{"compound": "Ti2NbAl3", "space_group": "Cmmm", "method": "r2SCAN", "single-crystal elastic constant C44 [GPa]": 128, "single-crystal elastic constant C55 [GPa]": 128, "single-crystal elastic constant C66 [GPa]": 104}
{"compound": "Rb2WBr6", "space_group": "C2/m", "method": "r2SCAN+U+rVV10", "Rb 4p orbital occupancy per atom": 6.0, "occupied Rb 4p band centre relative to the VBM [eV]": -9.72, "W 5d orbital occupancy per atom": 4.3, "Br 4p orbital occupancy per atom": 5.5, "occupied Br 4p band centre relative to the VBM [eV]": -1.97}